[DFT-r2SCAN] Ti2CN [I41/amd]: volume = 9.8 Å³/atom
[PET-OMat-S (machine-learned potential)] Ti2RuNi2Ag5 [P4/mmm]: volume = 15.6 Å³/atom